Calculated properties

Calculations on ScLuO2S (space group P4mm) with PBEsol yield a Δn (ne − no) of -0.036.
With r2SCAN, we obtain for TlPF6 (space group R-3) (remark: doubtful: two programs disagree under PBEsol) a Δn (ne − no) of 0.027.